CoFeV2Zr2 [#38] / r²SCAN / mean Bader charge (Zr): 1.19 e / mean Bader charge (V): -0.09 e / mean Bader charge (Fe): -1.14 e / mean Bader charge (Co): -1.06 e
Cs3KI4 [Cmmm] / r²SCAN / formation energy: -1.87 eV per atom
nickel trialuminide [#47], -1.6% isotropic strain within the (001) plane / LDA / volume: 13.4 Å³ per atom
Pu2TlRb3O9 [#164] / r²SCAN / electron mass (in the ab plane): 2.7 m_e
SrCl2 (110)/BaSnO3 (110) junction, lattice match 4 / r2SCAN+rVV10 / work of separation: 0.763 J/m² / shortest distance across: 2.34 Å / interface dipole: -0.661 eV
AlAgTeS [#9] / r2SCAN+rVV10 and r2SCAN (remark: signs depend on the cell's orientation) / piezoelectric stress coefficient (e11): -0.05 C/m² / piezoelectric stress coefficient (e12): 0.09 C/m² / piezoelectric stress coefficient (e13): 0.09 C/m² / piezoelectric stress coefficient (e15): -0.24 C/m² / piezoelectric stress coefficient (e24): 0.25 C/m² / piezoelectric stress coefficient (e26): 0.04 C/m²
CsAs2Se3 [#62], chlorine atom occupying a selenium lattice site, 4c site (0.09, 0.25, 0.59) / HSE06 / transition level above valence band (+1/0): 1.32 eV / transition level below conduction band (+1/0): 0.76 eV / transition level above valence band (0/-1): 1.34 eV / transition level below conduction band (0/-1): 0.74 eV
Al2Cu2Pt(11-20) surface [#156], d_slab = 4.1 Å / HSE06 (remark: doubtful: it includes the strain energy of another functional's geometry) / surface energy: 1.38 J/m²
C4H16Cl2N2O10 [#14] / r2SCAN+rVV10 / quadrupole coupling size (Cl): 0.896 MHz / highest NQR line (Cl): 0.469 MHz
NbAs (001)/Co2FeAl (111) junction / r2SCAN+rVV10 / shortest distance across: 2.38 Å
PtIrMo [#44] / r²SCAN / colour CIELAB (L*): 85 / colour CIELAB (a*): -1 / colour CIELAB (b*): -1 / colour CIELAB (C*): 1
SrAl2S4 [Cccm], neutral Sr vacancy, 28-atom cell / PBEsol (remark: doubtful: the moment doesn't fit the electron count, so bands are partly filled on this k-mesh) / net spin moment of the cell: 1.749 μB / largest spin moment on one atom: 0.305 μB
Rh4Sr3As4 [#217] / r²SCAN / reflectance (450 nm): 39 % / reflectance (550 nm): 44 % / reflectance (633 nm): 50 % / reflectance (650 nm): 51 %
Al2GaIn2Sb5 [#160], under 2 GPa / PET-OMat-S (machine-learned potential) / lowest optical phonon at the zone centre (negative if imaginary): 24.24 cm⁻¹
AlGaSr(0001) surface [#187], outermost layer GaAl, subsurface Sr / r²SCAN / work function: 4.60 eV
TaTe4 [P4/mcc] / r2SCAN+rVV10 / plasma frequency: 2.43 eV / rms Fermi velocity: 4.83 ×10⁵ m/s / resistivity times mean free path: 41.7 ×10⁻¹⁶ Ω m² / lowest plasma frequency: 2.01 eV / highest plasma frequency: 3.09 eV / resistivity times mean free path along best axis: 22.9 ×10⁻¹⁶ Ω m²
Zn2CaSr2 [#127] / r²SCAN / electrons per atom (filled shells, Zn 3d): 10 / band centre from the Fermi level (filled shells, Zn 3d): -7.33 eV
Ga2ZnPt2Sr [#164] / r²SCAN / colour CIELAB (L*): 83 / colour CIELAB (a*): -4 / colour CIELAB (b*): 18 / colour CIELAB (C*): 18
ScYS [#156] / r²SCAN / resistivity times mean free path along worst axis: 97.2 ×10⁻¹⁶ Ω m²
Na0.5Ag0.5TaO3/Ba0.5Sr0.5TiO3 on Sr0.5Pb0.5TiO3(001) / a dielectric-dependent hybrid with spin–orbit coupling / hole barrier from the first layer into the second: 0.135 eV / calculated first layer's gap: 3.52 eV / calculated second layer's gap: 3.29 eV
InPd2Ti2Sb [#43], cadmium atom occupying an indium lattice site, 1/4 substitution / MACE-MPA-0 (machine-learned potential) / substitution energy: 0.74 eV
Pt2MgLaSi2 [#164] / r²SCAN / electrons per atom (filled shells, Si 3p): 3.1 / band centre from the Fermi level (filled shells, Si 3p): -3.51 eV
BiSb5WO12 [#1] / DSH / calculated band gap: 4.15 eV
Ti6O [#162], +2% [0001] uniaxial strain, lateral dimensions fixed / r²SCAN / mean distance to the nearest neighbour: 2.101 Å / shortest distance from Ti to its first shell of neighbours: 2.101 Å / longest distance from Ti to its first shell of neighbours: 2.101 Å
WNbSi [#62] / r²SCAN / mean Bader charge (Nb): 1.00 e / mean Bader charge (W): -0.07 e / mean Bader charge (Si): -0.93 e
Al2In2GeTe4 [#5], temperature: 600, carriers: electrons, doping: 19 / r²SCAN / share of polar phonons in the pure crystal's scattering of electrons at 600 K: 81 % / rate at which polar phonons scatter electrons in the pure crystal at 600 K: 84.0 per ps / conductivity with 10¹⁹ electrons per cm³ at 600 K by AMSET: 47 S/cm / electrons' deformation potential: 2.6 eV / electronic permittivity, as AMSET was given it: 9.0
Bi3SbS2Te4 [R3m], -3.6% biaxial strain in the (0001) plane, other dimensions held / r2SCAN+D3(BJ) (remark: doubtful: two programs disagree under rev-vdW-DF2) / energy relative to the unstrained cell: 28.43 meV/atom
2H-tungsten diselenide, self-trapped hole (STH) / r2SCAN+rVV10 (remark: no self-trapped carrier was found) / trapping energy: 0.00 eV
gallium antimonide, interstitial palladium diffusion, zinc-blende, net charge 0 / RPA+ on r2SCAN's orbitals / migration barrier (in all three dimensions): 0.32 eV
Re2KRbO8 [#12] / r²SCAN / mean Bader basin volume (Rb): 27.9 Å³ / mean Bader basin volume (K): 19.2 Å³ / mean Bader basin volume (Re): 11.9 Å³ / mean Bader basin volume (O): 19.0 Å³
BeCdSi2P4 [I-4] / r²SCAN / calculated band gap: 1.64 eV
Ga6Rh5 [#71] / r²SCAN / absorption of a small sphere in water (400 to 700 nm): 18 μm²/μm³ / absorption of a small sphere in water (700 to 1350 nm): 5.7 μm²/μm³